Simulation summary

Crystal  Symmetry  Functional  Result
InAlBAs3  P3m1, no. 156  HSE06  cell volume V 129.0 Å³; number of atoms in the cell 6; volume per atom 21.50 Å³
ordered CsBr0.5Cl0.5  P4/mmm, no. 123  PBEsol  conventional cell volume (4 atoms) 144.1 Å³
Ge2Si3C5  P3m1, no. 156  GFN1-xTB (tight binding)  unit cell volume 117.0 Å³; number of formula units Z 1
NiCu2Al  I4/mmm, no. 139  MACE-MPA-0 (machine-learned potential)  conventional cell volume (Z = 2) 96.27 Å³
TiTa2NbC4  P4/mmm, no. 123  PET-OMat-S (machine-learned potential)  cell volume V (8 atoms) 88.39 Å³
HfTiMoNi  P4mm  PET-OMat-S (machine-learned potential)  unit cell volume (Z = 1) 63.88 Å³
Ca2MoO5  C2, no. 5  CHGNet 0.3.0 (machine-learned potential)  volume of the conventional unit cell 250.0 Å³; number of formula units Z 2
CrSbO3  Pnma, no. 62  r2SCAN+U  conventional cell volume (Z = 4) 228.0 Å³
As2GaN3  Pm, no. 6  PET-MAD-S 1.6 (machine-learned potential)  conventional cell volume (Z = 2) 169.7 Å³; volume per atom 14.14 Å³
ZrTaAg  P4/nmm  HSEsol  unit-cell volume 112.3 Å³; number of formula units Z 2
SrCa2Zr3N6  C2/m  r2SCAN  cell volume 330.0 Å³; number of formula units Z 2
CaMgH2N2  Pnnm, no. 58  HSE06  unit-cell volume 113.0 Å³; number of formula units Z 2